DFT results

r2SCAN predicts that Cr$_{2}$Al in P$\bar{3}$m1 has an interband transition threshold of 0.37 eV, a solar absorptance of an opaque sample of 47 %, a luminous transmittance T$_{lum}$ for a 10 nm thin film of 17 %, a width of the hyperbolic frequency range of 0.00 eV and a mean interband ε″ (800–2500 nm) of 24.

r2SCAN+rVV10 gives Tl$_{2}$SbSe$_{3}$ in C2/m an interband transition threshold of 0.35 eV, a solar absorptance of an opaque sample of 50 %, a luminous transmittance T$_{lum}$ for a 10 nm thin film of 16 %, a width of the hyperbolic frequency range of 0.00 eV and a mean interband ε″ (800–2500 nm) of 16.

r2SCAN+rVV10 gives AgBiTe$_{2}$ in R$\bar{3}$m an interband transition threshold of 1.25 eV, a solar absorptance of an opaque sample of 34 %, a luminous transmittance T$_{lum}$ for a 10 nm thin film of 5 %, a width of the hyperbolic frequency range of 0.00 eV and a mean interband ε″ (800–2500 nm) of 2.8.